Simulation summary

crystal & symmetry & case & method & remark & result \\
\hline
triclinic Ga2 S2 Te2 Zn1 & P1, no. 1 & electrons & HSE06+SOC & - & Seebeck coefficient at 300 K (doping 1e+18 per cm³) -350 μV/K; Seebeck coefficient at 300 K (doping 1e+19 per cm³) -186 μV/K; Seebeck coefficient at 300 K (doping 1e+20 per cm³) -89 μV/K; Seebeck coefficient at 300 K (doping 1e+21 per cm³) -38 μV/K \\
MgV2O2(PO4)2 & P1 & - & r2SCAN+U & - & elastic constant (C11) 205 GPa; elastic constant (C12) 67.7 GPa; elastic constant (C13) 67.5 GPa; elastic constant (C22) 197 GPa; elastic constant (C23) 67.2 GPa; elastic constant (C33) 183 GPa \\
Pt3Au2 & - & (0001) film, about 12 Å thick ({111} on the underlying cubic axes) & r2SCAN & - & work function 5.95 eV \\
cubic LaBi (lanthanum bismuthide) & Fm$\bar{3}$m, no. 225 & - & HSE06+SOC & - & undoped Seebeck coefficient with scattering by density of states (300 K) -3 μV/K; undoped Seebeck coefficient with scattering by density of states (600 K) -2 μV/K; undoped Seebeck coefficient with scattering by density of states (900 K) -1 μV/K \\
MgRuIn4 & I4/mcm & - & r2SCAN & - & interband ε2 (0.5 eV) 68; interband ε2 (0.75 eV) 42; interband ε2 (1 eV) 34; interband ε2 (1.25 eV) 27; interband ε2 (1.5 eV) 24; interband ε2 (2 eV) 18 \\
orthorhombic Ag1 La1 S1 Se2 Sr1 & Cmcm, no. 63 & - & r2SCAN+rVV10 & - & electron mass (along a) 0.55 m_e; electron mass (along b) 0.91 m_e; electron mass (along c) 1.3 m_e \\
monoclinic Fe3 Ni1 Pt2 & C2/m, no. 12 & at p = 9 GPa & PBEsol+DMFT & - & largest lasting moment of a d shell in the paramagnet 2.284 μB; largest instantaneous moment of a d shell 2.629 μB \\
hexagonal Ag1 Au5 & P$\bar{6}$2m, no. 189 & - & r2SCAN & - & states at the Fermi level 0.27 per eV per atom \\
CuInSe$_2$(101) [I$\bar{4}$2d]/Ba$_2$ZrO$_4$(110) [I4/mmm] interface & - & - & r2SCAN+rVV10 & - & work of separation 1.09 J/m²; shortest distance across 2.06 Å; interface dipole 1.21 eV \\
In4AlAs5 & R3m & - & r2SCAN & - & mean electron mass 0.03 m_e \\
4H-silicon carbide & P6$_3$mc, no. 186 & substitutional Mg on the Si site neighboring a Si-site vacancy & r2SCAN & Mg_Si–v_Si can rearrange into a lower defect; v_Si can rearrange into a lower defect & binding energy (positive if they attract) (Mg_Si(+1) + v_Si(0) → Mg_Si–v_Si(+1)) 0.65 eV \\
monoclinic As1 F4 K1 & C2, no. 5 & biaxially strained by -0.75% in the (001) plane & r2SCAN+D3(BJ)-ATM & - & static permittivity 6.0 \\